Q: What does r²SCAN+rVV10 give for InCu2Bi2O4Te2 (space group No. 139)?
A: The density of states at the Fermi level is 0.16 per eV per atom.

Task: estimate the DFT (r2SCAN) result for ZnCo2C (space group No. 166).
Answer: density of states at the Fermi level 0.37 per eV per atom